Calculated properties

According to QSGW, OsSbTe [P2₁/c, #14] has a QSGW direct band gap of 1.53 eV.